DFT results

Co2 Y5 [C2/c] / DFT-r2SCAN / formation energy relative to the convex hull 34 meV per atom / E_coh per atom 4.33 eV atom⁻¹ / DOS(E_F) 0.94 per eV per atom / γ_bare 15.54 mJ/(mol K²) / ρ 5.25 g/cm^3
Bi1 In2 Y1 [P4/mmm] / r2SCAN+rVV10 / formation energy relative to the convex hull 95 meV per atom / E_coh per atom 3.52 eV atom⁻¹ / DOS(E_F) 0.43 per eV per atom / γ_bare 4.00 mJ/(mol K²) / ρ 8.34 g/cm^3 / DFT+SOC formation energy -0.465 eV atom⁻¹
Ca1 La2 Pt2 [P4/mbm] / DFT-r2SCAN / formation energy relative to the convex hull 18 meV per atom / E_coh per atom 5.28 eV atom⁻¹ / DOS(E_F) 0.77 per eV per atom / γ_bare 9.15 mJ/(mol K²) / ρ 8.85 g/cm^3 / DFT+SOC formation energy -0.994 eV atom⁻¹
Ba8 Cu8 O19 [P1] / DFT-r2SCAN / formation energy relative to the convex hull 39 meV per atom / E_coh per atom 4.66 eV atom⁻¹ / DOS(E_F) 0.16 per eV per atom / γ_bare 13.3 mJ/(mol K²) / ρ 6.16 g/cm^3
Ag1 Ba1 Be2 Cl8 [R-3] / DFT-r2SCAN / formation energy relative to the convex hull 53 meV per atom / E_coh per atom 3.56 eV atom⁻¹ / DOS(E_F) 0.44 per eV per atom / γ_bare 12.6 mJ/(mol K²) / ρ 3.35 g/cm^3
Y6In2N [Fm-3m] / DFT-r2SCAN / formation energy relative to the convex hull 61 meV per atom / E_coh per atom 4.57 eV atom⁻¹ / DOS(E_F) 0.81 per eV per atom / γ_bare 17.19 mJ/(mol K²) / ρ 5.62 g/cm^3
Ba3 Rh7 Si2 [R-3m] / DFT-r2SCAN / formation energy relative to the convex hull 0.0 meV per atom / E_coh per atom 5.03 eV atom⁻¹ / DOS(E_F) 0.53 per eV per atom / γ_bare 15.1 mJ/(mol K²) / ρ 8.64 g/cm^3
As3 Cu1 Pt4 Sr2 [P-4m2] / DFT-r2SCAN / formation energy relative to the convex hull 68 meV per atom / E_coh per atom 4.67 eV atom⁻¹ / DOS(E_F) 0.42 per eV per atom / γ_bare 9.9 mJ/(mol K²) / ρ 10.63 g/cm^3 / DFT+SOC formation energy -0.759 eV atom⁻¹
BaYCu2O5 [P4/mmm] / DFT-r2SCAN / formation energy relative to the convex hull 23 meV per atom / E_coh per atom 5.25 eV atom⁻¹ / DOS(E_F) 0.04 per eV per atom / γ_bare 0.90 mJ/(mol K²) / ρ 6.46 g/cm^3
La1 Sc1 Sn1 [I4/mmm] / DFT-r2SCAN / formation energy relative to the convex hull 0.0 meV per atom / E_coh per atom 4.52 eV atom⁻¹ / DOS(E_F) 0.55 per eV per atom / γ_bare 3.90 mJ/(mol K²) / ρ 5.64 g/cm^3 / DFT+SOC formation energy -0.781 eV atom⁻¹
Bi1 La3 Ru1 [Pm] / r2SCAN+rVV10 / formation energy relative to the convex hull 60 meV per atom / E_coh per atom 5.06 eV atom⁻¹ / DOS(E_F) 0.69 per eV per atom / γ_bare 8.15 mJ/(mol K²) / ρ 7.84 g/cm^3 / DFT+SOC formation energy -0.663 eV atom⁻¹
Ba2 Sr1 [Immm] / DFT-r2SCAN / formation energy relative to the convex hull 22 meV per atom / E_coh per atom 1.95 eV atom⁻¹ / DOS(E_F) 0.81 per eV per atom / γ_bare 5.70 mJ/(mol K²) / ρ 3.16 g/cm^3
Ag1 Nb1 Zr1 [P4/nmm] / DFT-r2SCAN / formation energy relative to the convex hull 8 meV per atom / E_coh per atom 5.07 eV atom⁻¹ / DOS(E_F) 0.83 per eV per atom / γ_bare 5.88 mJ/(mol K²) / ρ 8.41 g/cm^3
Ag1 Ni3 Zn4 [R-3m] / DFT-r2SCAN / formation energy relative to the convex hull 74 meV per atom / E_coh per atom 2.97 eV atom⁻¹ / DOS(E_F) 0.47 per eV per atom / γ_bare 8.88 mJ/(mol K²) / ρ 9.02 g/cm^3
As2 Hf1 Se2 Zr1 [Imm2] / DFT-r2SCAN / formation energy relative to the convex hull 23 meV per atom / E_coh per atom 5.04 eV atom⁻¹ / DOS(E_F) 0.14 per eV per atom / γ_bare 1.92 mJ/(mol K²) / ρ 7.83 g/cm^3 / DFT+SOC formation energy -1.233 eV atom⁻¹
Al1 Hf1 Rh1 Zn1 [F-43m] / DFT-r2SCAN / formation energy relative to the convex hull 79 meV per atom / E_coh per atom 4.88 eV atom⁻¹ / DOS(E_F) 0.33 per eV per atom / γ_bare 3.08 mJ/(mol K²) / ρ 9.97 g/cm^3 / DFT+SOC formation energy -0.663 eV atom⁻¹
Au4 Ge3 La2 Zn1 [P-4m2] / DFT-r2SCAN / formation energy relative to the convex hull 0.0 meV per atom / E_coh per atom 4.14 eV atom⁻¹ / DOS(E_F) 0.36 per eV per atom / γ_bare 8.5 mJ/(mol K²) / ρ 10.77 g/cm^3 / DFT+SOC formation energy -0.696 eV atom⁻¹
Ti6ZnGa [P4/mmm] / DFT-r2SCAN / formation energy relative to the convex hull 10 meV per atom / E_coh per atom 4.28 eV atom⁻¹ / DOS(E_F) 0.84 per eV per atom / γ_bare 15.84 mJ/(mol K²) / ρ 5.42 g/cm^3
Al1 Ti2 W1 [Fm-3m] / DFT-r2SCAN / formation energy relative to the convex hull 21 meV per atom / E_coh per atom 5.50 eV atom⁻¹ / DOS(E_F) 0.73 per eV per atom / γ_bare 6.88 mJ/(mol K²) / ρ 8.00 g/cm^3 / DFT+SOC formation energy -0.264 eV atom⁻¹
Ca4PtBi [C2/c] / DFT-r2SCAN / formation energy relative to the convex hull 104 meV per atom / E_coh per atom 3.50 eV atom⁻¹ / DOS(E_F) 0.60 per eV per atom / γ_bare 8.52 mJ/(mol K²) / ρ 4.91 g/cm^3 / DFT+SOC formation energy -0.764 eV atom⁻¹
C1 Fe1 Sc1 [Cmmm] / DFT-r2SCAN / formation energy relative to the convex hull 161 meV per atom / E_coh per atom 5.68 eV atom⁻¹ / DOS(E_F) 0.46 per eV per atom / γ_bare 3.21 mJ/(mol K²) / ρ 4.89 g/cm^3
Mg6Ag2Ga [Immm] / DFT-r2SCAN / formation energy relative to the convex hull 55 meV per atom / E_coh per atom 2.20 eV atom⁻¹ / DOS(E_F) 0.31 per eV per atom / γ_bare 6.57 mJ/(mol K²) / ρ 3.89 g/cm^3
MoCoZn2 [P4mm] / DFT-r2SCAN / formation energy relative to the convex hull 67 meV per atom / E_coh per atom 3.31 eV atom⁻¹ / DOS(E_F) 0.29 per eV per atom / γ_bare 2.76 mJ/(mol K²) / ρ 8.90 g/cm^3
C1 Ni2 Si2 Y2 [C2/m] / DFT-r2SCAN / formation energy relative to the convex hull 92 meV per atom / E_coh per atom 5.60 eV atom⁻¹ / DOS(E_F) 0.60 per eV per atom / γ_bare 9.94 mJ/(mol K²) / ρ 5.58 g/cm^3
Bi1 Cu4 P10 [R3m] / DFT-r2SCAN / formation energy relative to the convex hull 23 meV per atom / E_coh per atom 3.58 eV atom⁻¹ / DOS(E_F) 0.20 per eV per atom / γ_bare 7.2 mJ/(mol K²) / ρ 4.66 g/cm^3 / DFT+SOC formation energy -0.126 eV atom⁻¹
Ag3 Ca1 [R-3m] / DFT-r2SCAN / formation energy relative to the convex hull 15 meV per atom / E_coh per atom 2.89 eV atom⁻¹ / DOS(E_F) 0.33 per eV per atom / γ_bare 3.08 mJ/(mol K²) / ρ 7.09 g/cm^3
B4 Be2 Zr3 [C2/m] / DFT-r2SCAN / formation energy relative to the convex hull 12 meV per atom / E_coh per atom 6.28 eV atom⁻¹ / DOS(E_F) 0.29 per eV per atom / γ_bare 6.12 mJ/(mol K²) / ρ 5.52 g/cm^3
Ni7 V6 [R-3m] / DFT-r2SCAN / formation energy relative to the convex hull 45 meV per atom / E_coh per atom 4.83 eV atom⁻¹ / DOS(E_F) 0.96 per eV per atom / γ_bare 29.5 mJ/(mol K²) / ρ 7.76 g/cm^3
Fe1 La1 Mg1 Ni1 O6 [Pc] / r2SCAN+U / formation energy relative to the convex hull 117 meV per atom / DOS(E_F) 0.016 per eV per atom / γ_bare 0.4 mJ/(mol K²) / ρ 5.82 g/cm^3
Ag3 Sc1 Zn2 [P6_3/mmc] / DFT-r2SCAN / formation energy relative to the convex hull 64 meV per atom / E_coh per atom 2.75 eV atom⁻¹ / DOS(E_F) 0.47 per eV per atom / γ_bare 6.66 mJ/(mol K²) / ρ 8.05 g/cm^3
Hf1 Mg1 Zn3 [Cmcm] / DFT-r2SCAN / formation energy relative to the convex hull 32 meV per atom / E_coh per atom 2.69 eV atom⁻¹ / DOS(E_F) 0.47 per eV per atom / γ_bare 5.50 mJ/(mol K²) / ρ 7.82 g/cm^3 / DFT+SOC formation energy -0.197 eV atom⁻¹
Fe6 Ge5 Li1 [R-3m] / DFT-r2SCAN / formation energy relative to the convex hull 0.0 meV per atom / E_coh per atom 4.18 eV atom⁻¹ / DOS(E_F) 0.41 per eV per atom / γ_bare 11.5 mJ/(mol K²) / ρ 7.28 g/cm^3 [experiment: Fe6 Ge5 Li1 (monoclinic, C2/m): density 7.16 g/cm³ (directly measured, not X-ray density)]